First-principles data

SrCa3S4 [Cmmm] by PBEsol+D3 → unit cell volume 369.0 Å³, number of formula units Z 2
Ba3Pd2PtMn3Ga3 [Cm] by DFT-PBEsol → unit cell volume (24 atoms) 565.2 Å³
cubic Li2CdAl [F-43m] by DFT-PBEsol → unit cell volume (16 atoms) 264.6 Å³
tetragonal B2Te5 [I4/m] by r2SCAN+rVV10 → unit cell volume 371.1 Å³, number of atoms in the cell 14
Zn4Ga2N [I41/amd] by PET-MAD-S 1.6 (machine-learned potential) → unit cell volume 405.4 Å³, number of formula units Z 4, volume per atom 14.48 Å³
tetragonal B3N2P [I-4m2] by DFT-PBEsol → unit cell volume 91.13 Å³, number of formula units Z 2, volume per atom 7.594 Å³
tetragonal TmTe2 [P4/nmm] by DFT-PBEsol → unit cell volume 163.7 Å³, number of atoms in the cell 6
WSnS4 [Imma] by DFT (r2SCAN) → unit cell volume (24 atoms) 549.4 Å³
tetragonal Ag2InN2I [I-4m2] by DFT-PBEsol → unit cell volume 206.8 Å³, number of formula units Z 2, volume per atom 17.23 Å³
orthorhombic FeSb2 [Pnnm] by DFT-PBE → unit cell volume 124.1 Å³, number of atoms in the cell 6
hexagonal LaCu6Ga4 [P-6m2] by DFT (r2SCAN) → unit cell volume 167.9 Å³, number of formula units Z 1
Mn15CrO32 [C2/m] by r2SCAN+U → unit cell volume 1054 Å³, number of formula units Z 2, volume per atom 10.98 Å³
tetragonal RuIrGeSi [P4mm] by DFT-PBEsol → unit cell volume (Z = 1) 53.54 Å³
orthorhombic InAlAsSb [Pmm2] by DFT-PBE → unit cell volume 118.6 Å³, number of atoms in the cell 4
2H-GaAs by DFT-PBEsol → unit cell volume 92.05 Å³, number of formula units Z 2, volume per atom 23.01 Å³
Rb2HgO2 [I4/mmm] by DFT (r2SCAN) → unit cell volume (10 atoms) 243.6 Å³
quadruple perovskite TmCu3Fe4O12 [Im-3] by r2SCAN+U → unit cell volume 396.8 Å³, number of formula units Z 2, volume per atom 9.920 Å³
WC-type MoP by OFR2 → unit cell volume 28.66 Å³, number of formula units Z 1, volume per atom 14.33 Å³
monoclinic Sb2Ga2STe5 [Cm] by rev-vdW-DF2 → unit cell volume (20 atoms) 579.5 Å³, volume per atom 28.97 Å³
trigonal TiO2 [P3221] by PET-MAD-S 1.6 (machine-learned potential) → unit cell volume (Z = 3) 177.7 Å³
SrI2 [P-62m] by DFT-PBEsol → unit cell volume 326.9 Å³, number of formula units Z 3, volume per atom 36.32 Å³
cubic SrAu2Bi [Fm-3m] by r2SCAN+rVV10 → unit cell volume (16 atoms) 389.9 Å³, volume per atom 24.37 Å³
beta-TeO2 [Pbca] by HSE06+D3 → unit cell volume 359.8 Å³, number of formula units Z 8, volume per atom 14.99 Å³
Ga-III [I4/mmm] by DFT (LDA) → unit cell volume (2 atoms) 34.02 Å³
rhombohedral AsSbSe2Te [R3m] by PBE+D3(BJ) → unit cell volume (hexagonal axes, 15 atoms) 385.3 Å³, volume per atom 25.69 Å³
tetragonal AgAlSnSe4 [I-4] by DFT (r2SCAN) → unit cell volume 382.5 Å³, number of formula units Z 2, volume per atom 27.32 Å³
marcasite-type RuSb2 [Pnnm] by DFT-PBE → unit cell volume 130.3 Å³, number of atoms in the cell 6
rhombohedral MgHfO3 [R-3] by DFT-PBEsol → unit cell volume (hexagonal axes) 342.9 Å³, number of formula units Z 6
monoclinic HfTiO4 [P21/c] by r2SCAN+D3(BJ)-ATM → unit cell volume (12 atoms) 136.8 Å³
monoclinic Li2TiS3 [C2/m] by r2SCAN+D4 → unit cell volume 388.8 Å³, number of atoms in the cell 24
orthorhombic Cs6Cl5Br [Cmmm] by DFT-PBEsol → unit cell volume 825.7 Å³, number of atoms in the cell 24
orthorhombic BaGa2B2O7 [Cmcm] by hybrid DFT (HSE06) → unit cell volume (Z = 4) 599.0 Å³